DFT results

Q: What does r²SCAN give for CoNi₂Be₇ [P4/mmm, No. 123]?
A: The cell volume V (10 atoms) is 83.70 Å³.

Task: estimate the r2SCAN+rVV10 result for TiNiSi [P6̄2m, No. 189].
Answer: unit-cell volume (Z = 3) 115.7 Å³ and volume per atom 12.86 Å³

Q: What does r²SCAN give for Cu3AsS4 [P-43m]?
A: The unit cell volume is 145.4 Å³ and the number of formula units Z is 1.

Q: What does r²SCAN give for Ba₃SbO₆ [P2₁/c, No. 14]?
A: The unit cell volume is 350.2 Å³ and the number of atoms in the cell is 20.